{"compound": "SrAg2Zn4", "space_group": "I4/mmm", "method": "DFT-r2SCAN", "compression modulus [GPa]": 71}
{"compound": "CaCu2F6", "space_group": "I4/mmm", "method": "DFT-r2SCAN", "compression modulus [GPa]": 91}
{"compound": "Cu3Zn(P2O7)2", "space_group": "P21/c", "method": "DFT-r2SCAN", "compression modulus [GPa]": 58}
{"compound": "Mg7SnSb8F40", "space_group": "P1", "method": "DFT-r2SCAN", "compression modulus [GPa]": 41}
{"compound": "NbW6Mo5", "space_group": "Immm", "method": "DFT-PBEsol", "compression modulus [GPa]": 294}
{"compound": "MgPt2Al", "space_group": "I4/mmm", "method": "DFT-PBEsol", "compression modulus [GPa]": 173}
{"compound": "C8H5N4NaO4", "space_group": "P-1", "method": "r²SCAN+rVV10", "compression modulus [GPa]": 18}
{"compound": "LaSiP3", "space_group": "P21/c", "method": "DFT-r2SCAN", "compression modulus [GPa]": 63}